Computed values

crystal  symmetry  functional  undoped conductivity over relaxation time (900 K) [×10¹⁸ per Ω m s]
monoclinic IrBr3  C2/m, #12  r²SCAN + spin-orbit coupling  0.00037